DFT results

formula, space group, method, cell volume V (Z = 2) [Å³]
Y4Bi2F, "I4/mmm, #139", r2SCAN meta-GGA, 370.6